Computed values

TiPt4Zn3 intermetallic [#51]
functional: r2SCAN
reflectance (450 nm): 53 %
reflectance (550 nm): 53 %
reflectance (633 nm): 54 %
reflectance (650 nm): 55 %